anti-CdI2-type W2C by LDA (remark: doubtful: it includes the strain energy of another functional's geometry) -> E_form -0.01 eV atom⁻¹; vs experiment: formation enthalpy = -26.4 kJ/mol (298 K)
Dy2NiSn6 in Cmmm, (110) surface, ending in Sn over Dy by r2SCAN -> surface energy per unit area 0.95 J/m^2
L12 UAl3 by MS2 (remark: in its own antiferromagnetic order) -> net magnetic moment μ 0.00 μB/atom
Al2MoO6 in P21/c, no. 14 by r2SCAN -> volume 10.2 Å³/atom
LaYAl6 in R3m by r2SCAN -> mean La Bader volume 22.9 Å3, mean Y Bader volume 16.8 Å3, mean Al Bader volume 21.1 Å3
ZrAg2Zn3 in P4/mmm, no. 123 by r2SCAN -> density of states at the Fermi energy 0.39 per eV per atom
ordered HgS0.25Se0.25Te0.5 in P-4m2, no. 115 by r2SCAN -> a 4.484 Å, lattice constant c 12.58 Å, ρ 7.671 g/cc, mean nearest-neighbor separation 2.703 Å, mean separation ⟨d⟩ between mercury and its 4 closest neighbors 2.741 Å
Ag2ZnSiSSe3 in Cm, no. 8, (001) plane strained biaxially by +2.4% by r2SCAN -> volume 23.9 Å³/atom
ScAgGe in P-62m, no. 189, holes in the valence band by r2SCAN+SOC (remark: The undoped crystal's own electrons and holes change the coefficient by 10 μV/K or more up to 10²⁰ per cm³ at 300 K, up to 10²¹ at 600 K and up to 10²¹ at 900 K, and the second set's often at heavier doping and lower temperature too. Those values, of which some even have their sign reversed, hang on the overlap, and on giving electrons and holes the same relaxation time. r2SCAN can close a real gap. HSE06 gives these bands no gap) -> 300 K Seebeck coefficient when doped to 1e+18 carriers per cubic centimeter -16 uV/K, 300 K Seebeck coefficient when doped to 1e+19 carriers per cubic centimeter -16 uV/K, 300 K Seebeck coefficient when doped to 1e+20 carriers per cubic centimeter -13 uV/K, 300 K Seebeck coefficient when doped to 1e+21 carriers per cubic centimeter 38 uV/K
C40 TaSi2, (10-11) face by r2SCAN -> electron work function 4.66 eV; vs experiment: TaSi2 (P6222): work function = 4.71 eV (298 K)
orthorhombic Co2Si(001)/cubic Cu(100) stack, coincidence cell 2 by r2SCAN+rVV10 -> work of interfacial separation 3.28 J/m^2, shortest interatomic distance across the interface 2.22 Å, Φ(Co2Si) − Φ(Cu) 0.133 eV
BaZrAs2O8 in P-3, no. 147 by HSE06 -> calculated Eg (direct) 6.041 eV, reciprocal of the direction-averaged inverse hole effective mass 1.976 m_0